| crystal | theory | unit cell volume (4 atoms) [Å³] |
|---|---|---|
| beta1-Ni$_{3}$Si | PBEsol | 41.48 |